Within r2SCAN, RbMn2SbO [I4mm] is found to have a cell volume per atom of 23.0 Å³/atom.